Task: estimate the r2SCAN+rVV10 result for K2NiTe2 (space group Immm).
Answer: effective electron mass in the a direction 0.34 m_0, electron effective mass along [010] 0.45 m_0 and electron effective mass along [001] 22 m_0

Task: estimate the r2SCAN+rVV10 result for C7H7BrN2O (space group P21).
Answer: electron effective mass along [010] 1.7 m_0, effective electron mass in the a direction 2.0 m_0 and electron effective mass perpendicular to the ab plane 47 m_0

Q: What does r2SCAN+rVV10 give for Tl3Pb2NpSe6 (space group C2/m)?
A: The electron effective mass along [010] is 1.0 m_0, the conduction-band effective mass at 10° from [101] is 1.6 m_0 and the conduction-band effective mass at 12° from [10−1] is 8.0 m_0.

Task: estimate the r2SCAN+rVV10 result for Cs2TlP (space group Imm2).
Answer: effective electron mass in the a direction 0.55 m_0, electron effective mass along [001] 0.80 m_0 and electron effective mass along [010] 2.0 m_0

Q: What does r2SCAN meta-GGA give for Fr4PdSi2O7 (space group P-1)?
A: The conduction-band effective mass at 20° from [011] is 1.9 m_0 and the m_e* (9° from [100]) is 5.1 m_0.

Q: What does r2SCAN+rVV10 give for C10H14N2O4S (space group P-1)?
A: The m_e* (2° from [100]) is 2.1 m_0 and the electron effective mass at 13° from the normal to the ab plane is 9.6 m_0.

Task: estimate the r2SCAN meta-GGA result for MgCdS2 (space group P3m1).
Answer: in-plane (ab) electron effective mass 0.23 m_0 and electron effective mass along [001] 0.24 m_0

Q: What does r2SCAN+U+rVV10 give for Mo3SCl7 (space group P3m1)?
A: The in-plane (ab) electron effective mass is 1.2 m_0 and the electron effective mass along [001] is 42 m_0.

Task: estimate the r2SCAN+U+rVV10 result for VCl2F2 (space group P2/c).
Answer: conduction-band effective mass at 3° from [101] 2.4 m_0, electron effective mass along [010] 7.0 m_0 and conduction-band effective mass at 2° from [10−1] 24 m_0

Q: What does r2SCAN+U+rVV10 give for CrP5O15 (space group Pc)?
A: The electron effective mass at 7° from the normal to the bc plane is 13 m_0.

Q: What does r2SCAN meta-GGA give for Ba3YRhO6 (space group R-3c)?
A: The in-plane (ab) electron effective mass is 4.0 m_0 and the electron effective mass along [001] is 1.9 m_0.

Task: estimate the r2SCAN+U result for Ac2NiNpO8 (space group P-1).
Answer: effective electron mass in the a direction 8.9 m_0